{"formula": "MgCN2 (magnesium carbodiimide)", "sg": "C2/m, monoclinic", "xc": "r²SCAN", "mean linear thermal expansion coefficient at 300 K [10⁻⁶/K]": 10.46, "mean Grüneisen parameter at 300 K": 1.263, "heat capacity at constant pressure at 300 K [J/(mol K)]": 64.60, "entropy at 298.15 K [J/(mol K)]": 54.52}
{"formula": "YCu2In", "sg": "Pmma, orthorhombic", "xc": "r²SCAN", "energy above hull [meV/atom]": 36, "cohesive energy [eV/atom]": 3.94, "states at Fermi level [per eV per atom]": 0.56, "unenhanced Sommerfeld coefficient [mJ/(mol K²)]": 5.24, "density [g/cm³]": 7.38}
{"formula": "SrNb5O8", "sg": "P4/m", "xc": "r²SCAN", "isochoric heat capacity (50 K) [J/(mol K)]": 39, "isochoric heat capacity (100 K) [J/(mol K)]": 112, "isochoric heat capacity (200 K) [J/(mol K)]": 223, "isochoric heat capacity (298 K) [J/(mol K)]": 276, "isochoric heat capacity (600 K) [J/(mol K)]": 328, "isochoric heat capacity (1000 K) [J/(mol K)]": 342}
{"formula": "YNi6Sn6", "sg": "Immm", "xc": "r²SCAN", "energy above hull [meV/atom]": 78, "cohesive energy [eV/atom]": 4.23, "states at Fermi level [per eV per atom]": 0.38, "unenhanced Sommerfeld coefficient [mJ/(mol K²)]": 11.7, "density [g/cm³]": 8.88, "formation energy with spin-orbit coupling [eV/atom]": -0.260}